Task: estimate the GW (G0W0@r2SCAN) result for KCrF6 [R-3, No. 148].
Answer: energy separation between the spin-up and spin-down valence band maxima 1.85 eV, abs(E_CBM↑ − E_CBM↓) 0.74 eV, Z factor at the valence band edge 0.70 and Z_CBM 0.70